r²SCAN run on NdIrIn2 (Cmcm), (100) surface, ending in NdIrIn2 over NdIrIn2 finished: mean tensile surface stress (τ11 + τ22)/2 = 1.5 N/m
r²SCAN run on (021) MgPd2PtO6 surface (Cmmm, #65), terminated by 2 O over O finished: mean tensile surface stress (τ11 + τ22)/2 = 1.9 N/m
r²SCAN run on (100) Sc2Sb surface (P4/nmm, #129), terminated by Sc2Sb over Sc2Sb finished: mean tensile surface stress (τ11 + τ22)/2 = 1.5 N/m
r2SCAN+rVV10 run on (010) Sc5Sb4Te surface (Immm, #71), terminated by Sc5Sb4Te over Sc5Sb4Te finished: mean tensile surface stress (τ11 + τ22)/2 = 1.4 N/m
r²SCAN run on chalcopyrite CuAlSe2 (I-42d), (110) surface, ending in CuAlSe2 over CuAlSe2 finished: mean tensile surface stress (τ11 + τ22)/2 = 0.5 N/m
r²SCAN run on La4N2S3 (Pnnm), (100) surface, ending in half a plane of S over N finished: mean tensile surface stress (τ11 + τ22)/2 = 0.6 N/m
r²SCAN run on (010) brookite TiO2 surface, terminated by O over Ti finished: mean tensile surface stress (τ11 + τ22)/2 = -2.0 N/m
r²SCAN run on La2TiVN5 (Cmc21), (100) surface, ending in La2TiVN5 over La2TiVN5 finished: mean tensile surface stress (τ11 + τ22)/2 = 0.9 N/m
r²SCAN run on (10-10) NiAuBi2 surface (P-3m1, #164), terminated by Bi over NiAu finished: mean tensile surface stress (τ11 + τ22)/2 = 1.5 N/m
r²SCAN run on (010) Sr2Zn2As3 surface (C2/m, #12), terminated by Sr2Zn2As3 over Sr2Zn2As3 finished: mean tensile surface stress (τ11 + τ22)/2 = 0.4 N/m
r²SCAN run on (100) TaV4W surface (F-43m, #216), terminated by a half layer of Ta over 2 V finished: mean tensile surface stress (τ11 + τ22)/2 = 3.7 N/m
r²SCAN run on AgInW2O8 (P2/c), (110) surface, ending in O over O, WO, In and O finished: mean tensile surface stress (τ11 + τ22)/2 = 0.8 N/m